With r²SCAN, we obtain for ordered Cs$_{0.5}$Li$_{0.5}$CuBr$_{2}$ (I222) an enthalpy of formation of -1.2 eV/atom.
With r²SCAN, we obtain for PrCo2As2 (I4/mmm) an enthalpy of formation of -0.7 eV/atom.
With r²SCAN, we obtain for DyMnSi (Pnma) an enthalpy of formation of -0.7 eV/atom.
Calculations on PdSi$_{23}$O$_{48}$ (C2) with r²SCAN yield an enthalpy of formation of -2.9 eV/atom.
With BEEF-vdW, we obtain for TeAsCl (P3m1) an enthalpy of formation of -0.4 eV/atom.
With r2SCAN+rVV10, we obtain for (C6H8N2)(C6Br2F4) (P-1) an enthalpy of formation of -0.3 eV/atom.
Calculations on MgY$_{2}$Cu$_{2}$ (P4/mbm) with HSE (remark: doubtful: it includes the strain energy of another functional's geometry) yield an enthalpy of formation of -0.2 eV/atom.
With vdW-DF3-opt2, we obtain for HfTe5 (P21/m) an enthalpy of formation of -0.4 eV/atom.
With HSE, we obtain for AlInGa4PAs5 (No. 25) an enthalpy of formation of -0.5 eV/atom.
Calculations on BaIn$_{2}$RuO$_{6}$ (R3) with r²SCAN yield an enthalpy of formation of -1.9 eV/atom.
Calculations on Ti$_{3}$Si$_{3}$Mo$_{2}$Ru$_{4}$ (I4/mmm) with rVV10 (remark: doubtful: it includes the strain energy of another functional's geometry) yield an enthalpy of formation of -0.5 eV/atom.
With r²SCAN, we obtain for ScSnTe$_{3}$ (P2$_{1}$/m) an enthalpy of formation of -0.8 eV/atom.
Calculations on Sc4Ni2Ga5 (P2/m) with r²SCAN yield an enthalpy of formation of -0.6 eV/atom.
With r2SCAN+rVV10, we obtain for C$_{10}$H$_{14}$Cl$_{3}$NO$_{5}$ (P2$_{1}$) an enthalpy of formation of -0.4 eV/atom.
With HSE, we obtain for TiAuAl (P$\bar{6}$m2) (remark: doubtful: it includes the strain energy of another functional's geometry) an enthalpy of formation of -0.5 eV/atom.
Calculations on Sc$_{4}$Bi$_{3}$Se (Cmmm) with r2SCAN+rVV10 yield an enthalpy of formation of -1.1 eV/atom.
Calculations on ordered Ga$_{0.75}$Al$_{0.25}$P$_{0.625}$Sb$_{0.375}$ (R3m) with vdW-DF-cx (remark: doubtful: it includes the strain energy of another functional's geometry) yield an enthalpy of formation of -0.2 eV/atom.
With r²SCAN, we obtain for Y$_{6}$Mg$_{5}$Ge (Cmmm) an enthalpy of formation of -0.2 eV/atom.
With r²SCAN, we obtain for ZrIrCuIn (F$\bar{4}$3m) an enthalpy of formation of -0.5 eV/atom.
Calculations on CaBi$_{2}$S$_{4}$ (I422) with r²SCAN yield an enthalpy of formation of -0.7 eV/atom.
Calculations on CsCuCo$_{2}$Cl$_{6}$ (C2/c) with r2SCAN+U+rVV10 yield an enthalpy of formation of -1.2 eV/atom.
Calculations on InAsO4 (I41/amd) with MS0 yield an enthalpy of formation of -1.5 eV/atom. In experiments on InAsO4 (phase not stated), the formation enthalpy is -233.8 kcal/mol, or -1.69 eV/atom (298 K).
Calculations on SnF4 (I4/mmm) with optB88-vdW yield an enthalpy of formation of -2.5 eV/atom. Measurements on it find a formation enthalpy of -1188 kJ/mol (298.15 K).
With r²SCAN, we obtain for TiV$_{2}$Mo$_{3}$B$_{4}$ (Amm2) an enthalpy of formation of -0.7 eV/atom.
With r²SCAN, we obtain for sigma-Ta$_{11}$Al$_{4}$ an enthalpy of formation of -0.2 eV/atom.
With r2SCAN+rVV10, we obtain for Ti$_{2}$WSe$_{6}$ (C2/m) an enthalpy of formation of -1.0 eV/atom.
Calculations on C$_{6}$H$_{10}$Cl$_{4}$N$_{4}$Ni (P$\bar{1}$) with HSE06+D3(BJ) (remark: doubtful: it includes the strain energy of another functional's geometry) yield an enthalpy of formation of -0.3 eV/atom.
With r²SCAN, we obtain for YV$_{31}$C$_{32}$ (Pm$\bar{3}$m) an enthalpy of formation of -0.5 eV/atom.
Calculations on AgMnTe$_{2}$ (P2$_{1}$/m) with r2SCAN+rVV10 yield an enthalpy of formation of -0.3 eV/atom.
Calculations on Ca3Y4Te8 (C2/m) with r2SCAN+rVV10 yield an enthalpy of formation of -1.8 eV/atom.
Calculations on La2CuPN (P21/m) with r²SCAN yield an enthalpy of formation of -1.2 eV/atom.
With r2SCAN+rVV10, we obtain for Tl2Sn3Se6 (C2/m) an enthalpy of formation of -0.4 eV/atom.